Computed values

* K<sub>2</sub>Li<sub>2</sub>NpS<sub>4</sub> (space group C2/m): DFT-r2SCAN E<sub>coh</sub> 4.02 eV/atom, mass density 3.62 g/cm³, formation energy per atom including spin-orbit coupling -1.678 eV/atom
* Ba<sub>4</sub>I<sub>4</sub>Pt (space group C2/m): r2SCAN+rVV10 E<sub>coh</sub> 3.92 eV/atom, mass density 5.20 g/cm³, formation energy per atom including spin-orbit coupling -1.587 eV/atom
* CaSr<sub>4</sub> (space group C2/m): DFT-r2SCAN E<sub>coh</sub> 1.84 eV/atom, mass density 2.41 g/cm³
* Ce<sub>7</sub>Ge<sub>10</sub>Li<sub>8</sub> (space group Cmmm): DFT-r2SCAN E<sub>coh</sub> 3.90 eV/atom, mass density 5.65 g/cm³
* CePu3I8 (space group C2/m, No. 12): r2SCAN+rVV10 E<sub>coh</sub> 3.64 eV/atom, mass density 6.40 g/cm³
* LiNa<sub>3</sub>Np<sub>2</sub>Se<sub>6</sub> (space group C2/m): r2SCAN+rVV10 E<sub>coh</sub> 4.14 eV/atom, mass density 5.68 g/cm³, formation energy per atom including spin-orbit coupling -1.547 eV/atom
* Au<sub>2</sub>Ba<sub>8</sub>Ir (space group C2/m): r2SCAN+rVV10 E<sub>coh</sub> 3.33 eV/atom, mass density 5.13 g/cm³
* C<sub>2</sub>CuRb (space group P4/mmm): AFQMC E<sub>coh</sub> 4.646 eV/atom
* AgF<sub>5</sub>K<sub>2</sub> (space group C2/c): DFT-r2SCAN E<sub>coh</sub> 3.28 eV/atom, mass density 3.30 g/cm³
* GaMg<sub>2</sub>N<sub>4</sub>Sb (space group Pmn2<sub>1</sub>): DFT-r2SCAN E<sub>coh</sub> 4.06 eV/atom, mass density 4.79 g/cm³, formation energy per atom including spin-orbit coupling -0.558 eV/atom
* CeCu2NpO2Se2 (space group P4mm): DFT-r2SCAN E<sub>coh</sub> 5.43 eV/atom, mass density 8.26 g/cm³
* LaSbTe (space group Pnma): r2SCAN+rVV10 E<sub>coh</sub> 4.65 eV/atom, mass density 6.84 g/cm³, formation energy per atom including spin-orbit coupling -1.467 eV/atom
* AgF<sub>5</sub>Rb<sub>2</sub> (space group P4/mmm): DFT-r2SCAN E<sub>coh</sub> 3.25 eV/atom, mass density 3.89 g/cm³
* Cu<sub>2</sub>F<sub>8</sub>La (space group C2): DFT-r2SCAN E<sub>coh</sub> 4.38 eV/atom, mass density 4.85 g/cm³